First-principles data

## monoclinic MnFe₈Ga₇Te₈O₄₈ (C2)
hybrid DFT (HSE06) results
volume of the unit cell: 1518 Å³
number of atoms in the cell: 144
volume per atom: 10.54 Å³

## tetragonal MgIrZn (I4mm)
PET-OMAD-S (machine-learned potential) results
conventional cell volume (6 atoms): 88.16 Å³

## tetragonal TiW₂ (I4/mmm)
EAM (force field) results
volume of the unit cell (6 atoms): 98.12 Å³

## tetragonal Ba₄SbTe₂Cl (I4/mmm)
DFT-PBEsol results
cell volume V (Z = 2): 650.5 Å³
volume per atom: 40.65 Å³

## triclinic C₂₈H₃₄ (P1̄)
r2SCAN+rVV10 results
cell volume V (62 atoms): 521.4 Å³
volume per atom: 8.410 Å³

## TbSF (P4/nmm)
DFT-PBEsol results
volume of the conventional unit cell (Z = 2): 95.97 Å³
volume per atom: 15.99 Å³

## rhombohedral Sb (R-3m)
DFT-PBE results
unit cell volume (hexagonal axes, 6 atoms): 190.6 Å³
volume per atom: 31.76 Å³

## monoclinic Na₂LiCa₆N₃Te₃ (C2/m)
PET-OMat-S (machine-learned potential) results
volume of the conventional unit cell (Z = 2): 656.0 Å³
volume per atom: 21.87 Å³

## monoclinic VRu₂Rh₈ (C2/m)
DFT (r2SCAN) results
unit cell volume: 299.2 Å³
number of atoms in the cell: 22

## spinel FeCr₂S₄
PET-OMat-S (machine-learned potential) results
volume of the conventional unit cell: 992.2 Å³
number of formula units Z: 8

## tetragonal AgMo₃ (P4/mmm)
EAM (force field) results
remark: doubtful: it relaxed to a cell whose proportions differ from the given one's by over 8%
unit cell volume (Z = 1): 64.78 Å³

## monoclinic MgSbTe₂Br (C2/m)
mBEEF results
unit cell volume: 654.4 Å³
number of atoms in the cell: 20

## hexagonal PbI₂ (P6₃/mmc)
HSE06+D3 results
unit cell volume: 238.9 Å³
number of atoms in the cell: 6
volume per atom: 39.82 Å³

## Cr2ZrO8 (P-3m1)
r2SCAN+rVV10 results
unit-cell volume (11 atoms): 150.5 Å³

## rhombohedral ordered ZrS₁.₇₅Te₀.₂₅ (R3m)
DFT (r2SCAN) results
conventional cell volume (hexagonal axes, 36 atoms): 897.2 Å³
volume per atom: 24.92 Å³

## tetragonal Sc₃RuPt₂ (P4/mmm)
PET-OMAD-S (machine-learned potential) results
cell volume (6 atoms): 100.3 Å³

## orthorhombic Mg₃SeS₂ (Cmcm)
DFT (r2SCAN) results
cell volume: 447.3 Å³
number of formula units Z: 4

## Pm2Ni (C2/m)
DFT (r2SCAN) results
volume of the unit cell: 311.9 Å³
number of formula units Z: 4
volume per atom: 25.99 Å³

## trigonal AuBiNF (P3m1)
PBE+D3(BJ) results
cell volume V: 74.80 Å³
number of formula units Z: 1
volume per atom: 18.70 Å³

## rhombohedral ScLiSTe (R3̄m)
DFT (r2SCAN) results
volume of the conventional unit cell (hexagonal axes): 540.9 Å³
number of formula units Z: 6
volume per atom: 22.54 Å³

## monoclinic VReBr₂Cl₄ (Cm)
r2SCAN+U results
unit-cell volume: 439.8 Å³
number of atoms in the cell: 16

## rhombohedral Mg₂AuO₂Cl (R3̄m)
DFT (r2SCAN) results
volume of the conventional unit cell (hexagonal axes, Z = 3): 261.0 Å³

## triclinic MnV₃O(OH)₁₀·H₂O (P1)
r2SCAN+U+rVV10 results
unit cell volume: 214.2 Å³
number of formula units Z: 1

## tetragonal Ca₂Zn₃Ga₄Sn (P4̄m2)
DFT (r2SCAN) results
unit cell volume: 199.8 Å³
number of atoms in the cell: 10
volume per atom: 19.98 Å³

## cubic LiBaLaTeO₆ (F4̄3m)
PET-OMAD-S (machine-learned potential) results
unit-cell volume: 527.2 Å³
number of atoms in the cell: 40
volume per atom: 13.18 Å³

## rhombohedral Ba₆PtAu₂Zn (R3)
DFT (r2SCAN) results
unit-cell volume (hexagonal axes, Z = 3): 1316 Å³

## ζ′-Ag₂Ga
DFT-PBE results
unit cell volume: 155.6 Å³
number of formula units Z: 3

## tetragonal ordered Hg₀.₄Cd₀.₄Zn₀.₂Te (I4̄m2)
r2SCAN+rVV10 results
conventional cell volume: 668.0 Å³
number of atoms in the cell: 20

## orthorhombic GdInO₃ (Ibca)
DFT (r2SCAN) results
volume of the conventional unit cell: 1157 Å³
number of atoms in the cell: 80
volume per atom: 14.46 Å³

## CdCl2-type NiI₂
rev-vdW-DF2 results
remark: not the ground state
conventional cell volume (hexagonal axes, 9 atoms): 259.9 Å³

## rhombohedral SrIn₂SnO₆ (R3)
SevenNet-l3i5 (machine-learned potential) results
cell volume (hexagonal axes): 425.6 Å³
number of atoms in the cell: 30
volume per atom: 14.19 Å³

## orthorhombic Ti₂GeO₆ (C222)
MACE-MPA-0 (machine-learned potential) results
cell volume: 345.2 Å³
number of atoms in the cell: 18
volume per atom: 19.18 Å³